Simulation summary

Formula	Symmetry	Theory	Result
KCaBr3	R-3	DFT-PBEsol	conventional cell volume (hexagonal axes) 1059 Å³; number of atoms in the cell 30
Y2ZnN	Cmcm, no. 63	PET-OMat-S (machine-learned potential)	volume of the conventional unit cell (16 atoms) 304.0 Å³
ScZn2Ge2	I4/mmm, no. 139	DFT-PBEsol	unit cell volume (10 atoms) 172.2 Å³
CaMg2Cu3As3	R3m, no. 160	DFT-HSE06	unit cell volume (hexagonal axes, 27 atoms) 506.0 Å³; volume per atom 18.74 Å³